crystal, symmetry, system, method, atomic volume [A^3/atom]
CdSb2O6, Pnma, -, r2SCAN+rVV10, 12
Fe2Co2Al3Si, P4/mmm, -1% [001] uniaxial strain, SevenNet-0 (machine-learned potential), 11
ordered Ga0.75Al0.25As, P3m1, -, r2SCAN+rVV10, 23
Ti5Mo4Pd, P4/mmm, -, r2SCAN, 16
Cs2AcPu2O7, I4/mmm, -, r2SCAN+U, 19
Zr6TiAl5, Immm, -, r2SCAN, 19
AlCr(BO3)2, C2/m, -, r2SCAN, 9
CaSb3O4Br3, I4mm, -, r2SCAN+rVV10, 19
Sc2RuCd, P4/mmm, -, r2SCAN, 19
Li2BeSiTe4, P1, +1.5% biaxial strain in the (001) plane, PBEsol, 29
Ir2Ni2GeSi, P4mm, -, HSE06, 13
HgZn4Te5, R3m, +1.5% uniaxial strain along [1-100], r2SCAN, 30
MnCoRhSi, P4/nmm, -, r2SCAN, 12
Mg2CuGaTe4, I-42m, -, LDA, 29
U2CoPtPb, Pmc21, -, PBEsol, 20
Sc5NSe4, I4/m, -, r2SCAN, 19